Simulation summary

Au₂Pd (I4/mmm) by DFT (r2SCAN) => lightness (L*) 81, CIELAB a* 1, b* 4, CIELAB chroma C* 4
Zn₃Pd₄Zr₂ (C2/m) by DFT (r2SCAN) => lightness (L*) 77, CIELAB a* 1, b* 3, CIELAB chroma C* 3